Formula	Symmetry	Theory	Result
tetragonal Sr2Au	No. 139	HSE	unit cell volume 220.3 Å³; number of formula units Z 2; volume per atom 36.72 Å³
hexagonal Ir2Si	No. 189	HISS	cell volume 122.1 Å³; number of atoms in the cell 9
Cs2SiF6	Fm-3m	PET-MAD-S 1.6 (machine-learned potential)	cell volume (Z = 4) 701.1 Å³; volume per atom 19.47 Å³
Sn2PtS4Se2	P-3m1	LDA	volume of the conventional unit cell 185.9 Å³; number of formula units Z 1; volume per atom 20.66 Å³
PdNb2S4Se2	C2/m	rev-vdW-DF2	unit-cell volume (Z = 2) 363.5 Å³
trigonal Ba2ZnF6	No. 164	r²SCAN+D3(BJ)-ATM	unit cell volume 129.4 Å³; number of formula units Z 1
SrNiC	C2/m	r²SCAN	unit cell volume (Z = 50) 2770 Å³
monoclinic Ag2Au2SnPbO4	No. 5	GGA-PBEsol	cell volume (20 atoms) 334.5 Å³
chalcopyrite MgSiN2	I-42d	GGA-PBE	unit cell volume 174.9 Å³; number of formula units Z 4
tetragonal Cs2CdF4	No. 139	MACE-MPA-0+D3(BJ) (machine-learned potential)	volume of the unit cell 303.8 Å³; number of formula units Z 2
cubic rubidium hexafluorotantalate(V)	No. 225	WC	unit cell volume (32 atoms) 821.0 Å³
tetragonal K2HfMoO6	No. 123	GGA-PBE	cell volume V 134.2 Å³; number of formula units Z 1
Zr5In2C3	R-3m	r²SCAN	conventional cell volume (hexagonal axes) 520.8 Å³; number of atoms in the cell 30
rhombohedral Lu2RuNi3	No. 166	PET-OMat-S (machine-learned potential)	volume of the conventional unit cell (hexagonal axes, 18 atoms) 275.0 Å³
cubic Ta6NiZn	No. 200	PET-OMat-S (machine-learned potential)	unit cell volume (8 atoms) 135.2 Å³
trigonal MoSiC2	No. 156	PET-MAD-S 1.6 (machine-learned potential)	conventional cell volume 91.79 Å³; number of formula units Z 2
Ti3CdC2	R-3m	r²SCAN	cell volume V (hexagonal axes) 480.2 Å³; number of formula units Z 6
triclinic Li5TaMo5Se8	No. 1	r²SCANh	cell volume (Z = 1) 348.7 Å³; volume per atom 18.35 Å³
InBi	P63/mmc	LDA	volume of the unit cell 118.0 Å³; number of atoms in the cell 4
cubic perovskite CaSnO3	Pm-3m	WC	volume of the unit cell 66.33 Å³; number of atoms in the cell 5
CsSbBr6	R-3	HISS	unit cell volume (hexagonal axes, Z = 3) 909.1 Å³
GdCr6Sn6	Cmmm	PBE+U	unit cell volume 493.7 Å³; number of formula units Z 2; volume per atom 18.99 Å³
Ca3VO4	Pm-3m	r²SCAN	unit cell volume 101.9 Å³; number of atoms in the cell 8
α-SnO	P4/nmm	PBE+D3(BJ)	volume of the conventional unit cell 69.93 Å³; number of atoms in the cell 4; volume per atom 17.48 Å³